| compound | space group | system | experiment | method | remark | result |
|---|---|---|---|---|---|---|
| Ca4HoO(BO3)3 | Cm | - | - | r2SCAN | without LO-TO splitting | maximum zone-center phonon frequency (no LO-TO splitting) 1358 cm^-1 |
| InGaZnO4 | P2/m | defect pair of F in an interstitial position and F in an interstitial position, ordered alloy phase | - | HSE06 | F_i can rearrange into a lower defect | E_bind (p-type limit, EF = Ev, positive means attraction) 1.65 eV; E_bind (EF = Ev + Eg/2, positive means attraction) 1.39 eV; E_bind (n-type limit, EF = Ec, positive means attraction) 0.48 eV; E_bind (neutral pair from neutral constituents, positive means attraction) 2.57 eV |
| SbGa3P3As | R3m | - | - | LDA | - | enthalpy of formation -0.1 eV atom⁻¹ |
| TaNb3AsBi3 | Pmm2 | -2.4% [010] uniaxial strain | - | r2SCAN+SOC | - | DOS within ~0.2 eV of EF 0.262 states/eV per atom |
| Sc2CoAs | Amm2 | - | - | PBEsol+DMFT | - | maximum long-time d-shell magnetic moment in the paramagnetic phase 0.268 μ_B; maximum equal-time d-shell moment 1.443 μ_B |
| Li7Ca2CuN4 | Imm2 | - | - | r2SCAN + spin-orbit coupling | - | spin splitting of the valence band 0.00 meV; conduction band spin-splitting energy 1 meV |
| KYP2O6 | C2/c | - | - | r2SCAN | - | VB1–VB2 splitting 0.07 eV |
| brookite (TiO2) | - | (0 1 0) surface plane, outermost layer O, subsurface Ti, from the bulk band edges | TiO2 (phase not stated): surface electron affinity 4.2 eV (approximate, solar cell photoanode) | r2SCAN | - | surface EA 5.2 eV |
| diamond (C) | - | +1.12% [001]/[110] shear strain | - | GFN1-xTB (tight binding) | - | minimum optical phonon frequency ω_min at the Γ point (imaginary modes negative) 1309 cm^-1 |
| ordered Hf0.5Ti0.5O2 | Cmmm | holes | - | HSE06 + spin-orbit coupling | - | highest power factor normalised by the relaxation time at room temperature 5.8 ×10¹⁰ W/(m K² s); highest power factor normalised by the relaxation time at 600 K 16 ×10¹⁰ W/(m K² s); highest power factor normalised by the relaxation time at 900 K 31 ×10¹⁰ W/(m K² s) |
| lanthanum disilicate (001)/manganese dioxide (101) | - | - | - | r2SCAN+rVV10 | - | work of separation 1.56 J/m2; shortest distance across the interface 1.86 Å; potential step due to the interface dipole -1.01 eV |
| TiNi2Pt10Zn3 | P4/mmm | - | - | r2SCAN | - | average volume per atom 14 A^3/atom |
| orthorhombic GeS2 | Fdd2 | S-on-Ge antisite, Wyckoff 16b, (x, y, z) = (0.12, 0.11, 0.27) | - | DD-RSH-CAM | - | ε(+2/0) − Ev 1.79 eV; Ec − ε(+2/0) 2.59 eV; acceptor ionization energy (0/-1) 2.84 eV; Ec − ε(0/-1) 1.54 eV; ε(-1/-2) − Ev 3.04 eV; Ec − ε(-1/-2) 1.34 eV |
| Cu2CdGeTe2Se2 | C2 | electrons | - | HSE06 + spin-orbit coupling | - | highest power factor normalised by the relaxation time at room temperature 4.0 ×10¹⁰ W/(m K² s); highest power factor normalised by the relaxation time at 600 K 12 ×10¹⁰ W/(m K² s); highest power factor normalised by the relaxation time at 900 K 22 ×10¹⁰ W/(m K² s) |
| ordered Mg0.25Zn0.75S | P-43m | - | - | r2SCAN + spin-orbit coupling | - | split-off energy Δso 0.060 eV; spin splitting of the valence band 0.00 meV; conduction band spin-splitting energy 0.00 meV |
| Ti2CuGa | P4/mmm | - | - | r2SCAN | - | on-site magnetic moment m_Ti 0.71 μ_B; on-site magnetic moment m_Cu 0.05 μ_B |
| BaLa2ScO5 | Immm | - | - | r2SCAN | - | N(EF) 0.16 per eV per atom |
| CdZn7S4Se4 | P3m1 | - | - | PET-OMat-S (machine-learned potential) | - | elastic tensor component C44 24.04 GPa; Voigt-Reuss-Hill Poisson ratio ν_VRH 0.298; longitudinal sound velocity vl (polycrystalline) 4.545 km/s; isotropic aggregate VS 2.440 km/s; Debye characteristic temperature from elastic data 286.9 K |
| BaPt2Sn2 | P4/nmm | - | - | r2SCAN | - | interband part of Im ε(ω) at a photon energy of 0.5 eV 47; interband part of Im ε(ω) at a photon energy of 0.75 eV 49; interband part of Im ε(ω) at a photon energy of 1 eV 39; interband part of Im ε(ω) at a photon energy of 1.25 eV 24; interband part of Im ε(ω) at a photon energy of 1.5 eV 22; interband part of Im ε(ω) at a photon energy of 2 eV 13 |
| Sc3Ti3Rh4In6 | Amm2 | - | - | r2SCAN | - | DOS within ~0.4 eV of EF 0.583 states/eV per atom |
| WMoO6 | P21/c | - | - | r2SCAN | has imaginary modes; without LO-TO splitting | maximum zone-center phonon frequency (no LO-TO splitting) 1030 cm^-1 |
| ScAlN2 | Cm | on the lattice of GaAlN2 | - | r2SCAN | - | calculated minimum direct band gap 3.906 eV |
| Ra3CaSn2O6 | P-3m1 | - | - | r2SCAN | - | average QTAIM atomic volume of Ra 28.5 Å^3; average QTAIM atomic volume of Ca 11.2 Å^3; average QTAIM atomic volume of Sn 25.7 Å^3; average QTAIM atomic volume of O 15.7 Å^3 |
| Mg2Ga2SeS4 | P-3m1 | - | - | r2SCAN+rVV10 | - | stiffness coefficient c11 117 GPa; stiffness coefficient c12 41.7 GPa; stiffness coefficient c13 16.9 GPa; stiffness coefficient c33 60.0 GPa; stiffness coefficient c44 16.9 GPa; stiffness coefficient c14 1.3 GPa |
| Ba2Al2O5 | Imma | holes | - | r2SCAN + spin-orbit coupling | - | highest power factor normalised by the relaxation time at room temperature 18 ×10¹⁰ W/(m K² s); highest power factor normalised by the relaxation time at 600 K 32 ×10¹⁰ W/(m K² s); highest power factor normalised by the relaxation time at 900 K 36 ×10¹⁰ W/(m K² s) |
| Ba2YGaTe5 | Cmc21 | - | - | r2SCAN+rVV10 shifted to the HSE06 gap | - | calculated optical absorption onset relative to Eg 0.15 eV; direct absorption onset at α = 10 μm⁻¹ 2.74 eV; coefficient of direct absorption for 589 nm light 4.8 per μm; photovoltaic efficiency limit of a 0.5 μm film from direct optical transitions 27.5 % |
| ZrSe2S | P21/m | - | - | r2SCAN+rVV10 | - | highest lattice vibrational frequency 433 cm^-1; ωLO,max at Γ 420 cm^-1; average phonon wavenumber 184 cm^-1; TD derived from the average phonon frequency 353 K; maximum phonon gap 129 cm^-1; phonon zero-point energy EZP 34.2 meV per atom |
| Ag3NbTe2S2 | Cmm2 | - | - | r2SCAN+rVV10 and r2SCAN | - | electron Fröhlich parameter αe 0.279; polaron binding energy for electrons 7.1 meV; electron polaron mass 1.1 mₑ; αh 0.195; hole polaron binding energy 4.9 meV; m_pol (holes) 0.53 mₑ |
| Ir5Al6 | Immm | (001) surface, 6.3 Å film | - | HSE06 | doubtful: it includes the strain energy of another functional's geometry | E_surf 2.0 J/m2 |
| Zr2Co3Si4 | Cmce | - | - | r2SCAN | - | 450 nm reflectance 43 %; 550 nm reflectance 45 %; 633 nm reflectance 45 %; 650 nm reflectance 46 % |
| LiBi3S5 | C2/m | - | - | r2SCAN | - | Eg (r2SCAN, no SOC) 1.52 eV |
| Mg5Rh6Bi | - | slab cut parallel to the (010) plane, roughly 13 Å in thickness, a {110} face of the cubic parent, outermost magnesium substituted with cadmium | - | r2SCAN | - | work function Φ 4.5 eV |